We ran r2SCAN+U on monoclinic TiGeO2 (P2/m) and found that its unit cell volume (Z = 20) is 1132 Å³.
We ran HSE06 on cubic ordered InAs0.25P0.75 (P-43m) and found that its cell volume (8 atoms) is 211.0 Å³.
We ran PET-OMat-S (machine-learned potential) on rhombohedral GaIn4AsBi4 (R3m) and found that its volume of the unit cell (hexagonal axes, 30 atoms) is 1111 Å³.
When calcite-type cadmium carbonate is calculated with r2SCAN, the unit cell volume (hexagonal axes) is 344.9 Å³ and the number of formula units Z is 6.
We ran r2SCAN+rVV10 on LiThPbSb (P4/nmm) and found that its volume of the conventional unit cell is 209.0 Å³ and its number of formula units Z is 2.
We ran HSE06 on vacancy-ordered double perovskite cesium tellurium bromide and found that its cell volume V (Z = 4) is 1413 Å³ and its volume per atom is 39.25 Å³.
We ran rev-vdW-DF2 on rucklidgeite (PbBi2Te4) and found that its unit-cell volume (hexagonal axes) is 724.5 Å³ and its number of formula units Z is 3.
We ran r2SCAN+rVV10 on chalcopyrite-type LiPN2 and found that its conventional cell volume (16 atoms) is 147.5 Å³ and its volume per atom is 9.220 Å³.
We ran PBEsol on SnC8Si3 (P3m1) and found that its unit cell volume is 115.5 Å³ and its number of formula units Z is 1.
When beta-gallium oxide is calculated with HSE06, the unit cell volume is 210.6 Å³, the number of atoms in the cell is 20 and the volume per atom is 10.53 Å³.
We ran r2SCAN on rhombohedral Pt2Pb3Se3Te2 (R-3m) and found that its unit cell volume (hexagonal axes, 30 atoms) is 770.3 Å³ and its volume per atom is 25.68 Å³.
When cubic Mg16NbAl12 (I-43m) is calculated with r2SCAN, the unit cell volume is 1112 Å³ and the number of formula units Z is 2.